Mg2MnTiN4 in P2/m by DFT (r2SCAN) => net magnetization 0.00 Bohr magnetons per atom
Sc3Mn2IrSnGe2 in Amm2, +4.5% uniaxial strain along [010], other dimensions held by DFT (r2SCAN) => net magnetization 0.80 Bohr magnetons per atom
TlMnGe2Cl8 in P-1 by r2SCAN+U+rVV10 => net magnetization 0.00 Bohr magnetons per atom
Hf2VMn3 in P63/mmc, hexagonal by r2SCAN+rVV10 => net magnetization 0.59 Bohr magnetons per atom
CuAuCdO in Pmma, orthorhombic by DFT (r2SCAN) => net magnetization 0.00 Bohr magnetons per atom
Cr2Pd9Au in P4/mmm, tetragonal by DFT (r2SCAN) => net magnetization 0.00 Bohr magnetons per atom
Hg3Bi4Sb2 in P-3m1 by r2SCAN+rVV10 => net magnetization 0.00 Bohr magnetons per atom
Rh4NiCu in P3m1, trigonal by TM => net magnetization 0.28 Bohr magnetons per atom